First-principles data

Crystal & Symmetry & Theory & Result \\
\hline
tetragonal LaTeBr & No. 129 & r2SCAN+rVV10 & volume of the conventional unit cell (6 atoms) 183.1 Å³ \\
monoclinic GaInPd$_{2}$ScLa & No. 11 & r2SCAN & volume of the conventional unit cell 256.0 Å³; number of atoms in the cell 12 \\